Calculated properties

HSE06 with r2SCAN's spin-orbit shift run on CdBr2 on PdS2 finished: calculated bandgap of PdS2 = 2.21 eV, calculated bandgap of CdBr2 = 4.38 eV
HSE06 with r2SCAN's spin-orbit shift run on 2D heterostructure MgAl2S4/MoS2 finished: calculated bandgap of MoS2 = 2.07 eV, calculated bandgap of MgAl2S4 = 3.02 eV